First-principles data

PtNi2GeSi2 (#25) was studied in PBE, where its unit-cell volume equals 161.8 Å³ and its number of formula units Z equals 2.

Ti2CuCd (#99) was studied in r²SCAN, where its unit-cell volume (Z = 1) equals 65.76 Å³.

Within MACE-MPA-0 (machine-learned potential), In2AlN3 (#164) is found to have a unit-cell volume (12 atoms) of 137.8 Å³.

Within r²SCAN+rVV10, C4H8CuO6 (#2) is found to have a unit-cell volume of 351.9 Å³ and a number of atoms in the cell of 38.

A15 Mo3Pt (Pm-3n) was studied in PBEsol, where its unit-cell volume (8 atoms) equals 121.9 Å³ and its volume per atom equals 15.24 Å³.

Within r²SCAN, ScBiS2 (C2/c) is found to have a unit-cell volume of 396.0 Å³ and a number of atoms in the cell of 16.

K2LiOCl (#123) was studied in r²SCAN+rVV10, where its unit-cell volume (Z = 1) equals 103.7 Å³.

Within PET-OMat-S (machine-learned potential), UNi2Ge2 (#139) is found to have a unit-cell volume of 160.0 Å³ and a number of formula units Z of 2.

Within r²SCAN, Ba2Mg2PBiO (#8) is found to have a unit-cell volume (14 atoms) of 365.2 Å³.

CsIn2Te4 (#12) was studied in r²SCAN+rVV10, where its unit-cell volume (Z = 4) equals 1188 Å³.

chalcopyrite InGaP2 was studied in PBEsol, where its unit-cell volume equals 361.3 Å³, its number of formula units Z equals 4 and its volume per atom equals 22.58 Å³.

Within r²SCAN+rVV10, Li5Al6H4 (R-3m) is found to have a unit-cell volume (hexagonal axes) of 531.0 Å³ and a number of formula units Z of 3.